Computed values

formula	space group	method	volume-specific absorption cross-section σ<sub>abs</sub>/V of a small sphere in H₂O (400–700 nm) [μm²/μm³]	volume-specific absorption cross-section σ<sub>abs</sub>/V of a small sphere in H₂O (700–1350 nm) [μm²/μm³]
HfZnGe	P4/nmm	DFT-r2SCAN	10	5.2
Al<sub>5</sub>CuIrLa	Imm2, #44	DFT-r2SCAN	15	5.2
AgLaSn<sub>2</sub>	Cmcm, #63	DFT-r2SCAN	15	6.2
PdRhW	Cmcm, #63	DFT-r2SCAN	8.0	3.6
S<sub>2</sub>SbSeSn<sub>4</sub>	P2/m, #10	r2SCAN+rVV10	9.7	2.8
Ni<sub>2</sub>Sc<sub>2</sub>Zn<sub>3</sub>	C2/m, #12	DFT-r2SCAN	18	5.5
Ba2Pt4AgBi3	P-4m2	r2SCAN+rVV10	20	7.9
Al<sub>3</sub>V<sub>4</sub>	I4/mmm, #139	DFT-r2SCAN	9.7	4.3
InPd<sub>14</sub>Sc	P4/mmm, #123	DFT-r2SCAN	16	4.0
Pd6AlSb2	P-62m	DFT-r2SCAN	17	4.9
Ga<sub>2</sub>In<sub>3</sub>Mg	C2/m, #12	DFT-r2SCAN	5.2	1.5
AsGa<sub>2</sub>MnO<sub>8</sub>	Cmmm, #65	r2SCAN+U	5.0	5.4
CaIn<sub>2</sub>Pt<sub>4</sub>Y	P-6m2, #187	DFT-r2SCAN	23	5.5
Al<sub>3</sub>Au<sub>4</sub>Ca<sub>2</sub>Cu	P-4m2, #115	DFT-r2SCAN	26	3.5
AlAuTiZn	Pmmm, #47	DFT-r2SCAN	18	5.8
In<sub>5</sub>MgPd	P4/mmm, #123	DFT-r2SCAN	8.2	2.0
Mg<sub>3</sub>Pd<sub>2</sub>Rh	P4/mmm, #123	DFT-r2SCAN	25	4.5
Ba<sub>2</sub>N<sub>2</sub>Sn	Cmce, #64	DFT-r2SCAN	7.6	6.2
B<sub>2</sub>V<sub>3</sub>	P4/mbm, #127	DFT-r2SCAN	11	4.4
Ag<sub>3</sub>CuSr<sub>4</sub>	Pmm2, #25	DFT-r2SCAN	42	7.5
Au<sub>3</sub>Ca<sub>2</sub>Ga<sub>4</sub>Sn	P-4m2, #115	DFT-r2SCAN	17	6.3
SrPt2GeSi	P4/nmm	DFT-r2SCAN	29	5.4
AsNi<sub>3</sub>	Cmcm, #63	DFT-r2SCAN	19	4.9
Au<sub>2</sub>GaSr<sub>2</sub>	C2/c, #15	DFT-r2SCAN	33	5.3